Within r2SCAN, walstromite (BaCa₂Si₃O₉) is found to have a unit cell volume (30 atoms) of 398.7 Å³.

tetragonal Cu₈Ge (copper germanide) (I4/mmm) was studied in HSE06, where its unit cell volume equals 221.6 Å³, its number of atoms in the cell equals 18 and its volume per atom equals 12.31 Å³.

zinc-blende GaP was studied in PBEsol, where its unit cell volume (8 atoms) equals 161.3 Å³.

Within PBEsol, B2 ZrCo is found to have a unit cell volume of 30.93 Å³ and a number of atoms in the cell of 2.

Within r2SCAN, tetragonal Ca₂MgSnN (calcium magnesium tin nitride) (P4/mmm) is found to have a unit cell volume (5 atoms) of 105.5 Å³.

Within r2SCAN, monoclinic Ni₉Pd₂B₁₀ (nickel palladium boride) (C2/m) is found to have a unit cell volume (Z = 4) of 721.6 Å³.

tetragonal PbF₄ (lead fluoride) (I4₁/a) was studied in r2SCAN+rVV10, where its unit cell volume (20 atoms) equals 254.8 Å³.

trigonal ordered In₀.₂₅Ga₀.₇₅P (P3m1) was studied in vdW-DF3-opt1, where its unit cell volume equals 172.3 Å³, its number of atoms in the cell equals 8 and its volume per atom equals 21.54 Å³.

La2Ni3MnGe4 (P-4m2) was studied in HSE06, where its unit cell volume (10 atoms) equals 178.2 Å³.

monoclinic ordered HfS₁.₇₅Se₀.₂₅ (Cm) was studied in r2SCAN+rVV10, where its unit cell volume (24 atoms) equals 546.5 Å³.

rhombohedral V-Ni compound V₁₂Ni (R3̄m) was studied in r2SCAN, where its unit cell volume (hexagonal axes) equals 524.9 Å³ and its number of formula units Z equals 3.

Within r2SCAN, orthorhombic WZrSiGe (Pmm2) is found to have a unit cell volume (Z = 2) of 136.5 Å³.

orthorhombic Sc-Ni-Rh-Al compound Sc₂NiRhAl₄ (Amm2) was studied in r2SCAN, where its unit cell volume equals 262.6 Å³ and its number of formula units Z equals 2.

Within PBE, cubic NaBaNbBiO₆ (F4̄3m) is found to have a unit cell volume of 609.1 Å³, a number of atoms in the cell of 40 and a volume per atom of 15.23 Å³.

Within PBEsol, Ca2ZrTiO6 (Pmm2) is found to have a unit cell volume of 130.3 Å³, a number of formula units Z of 1 and a volume per atom of 13.04 Å³.

Within r2SCAN, hexagonal LaMg₂ZnP₃ (lanthanum magnesium zinc phosphide) (P6₃/mmc) is found to have a unit cell volume of 318.4 Å³ and a number of formula units Z of 2.

Within revTPSS, NaGeP (P63mc) is found to have a unit cell volume of 130.3 Å³ and a number of atoms in the cell of 6.

tetragonal Nb-Ni compound NbNi₂ (I4/mmm) was studied in r2SCAN, where its unit cell volume equals 77.96 Å³, its number of formula units Z equals 2 and its volume per atom equals 12.99 Å³.

rhombohedral La₈GeP₃Te₄ (R3̄m) was studied in r2SCAN+rVV10, where its unit cell volume (hexagonal axes, 48 atoms) equals 1487 Å³.

Within GFN1-xTB (tight binding), monoclinic ordered Ge₀.₂₅Si₀.₇₅ (Cm) is found to have a unit cell volume (24 atoms) of 540.4 Å³.

orthorhombic Cu-Hg-Al-Ga compound Cu₁₀Hg₄AlGa (Cmmm) was studied in PBEsol, where its unit cell volume equals 447.4 Å³ and its number of formula units Z equals 2.

Within SevenNet-l3i5 (machine-learned potential), orthorhombic Ce₂GaAl₄Si (cerium gallium aluminum silicide) (Amm2) (remark: doubtful: it relaxed to a cell whose proportions differ from the given one's by over 8%) is found to have a unit cell volume (Z = 2) of 317.6 Å³.

rhombohedral ordered SnSe₀.₅Te₀.₅ (R3̄m) was studied in MACE-MPA-0 (machine-learned potential), where its unit cell volume (hexagonal axes, 12 atoms) equals 360.9 Å³ and its volume per atom equals 30.08 Å³.

Within r2SCAN, NiIr4Ga3 (I4/mmm) is found to have a unit cell volume of 216.3 Å³ and a number of atoms in the cell of 16.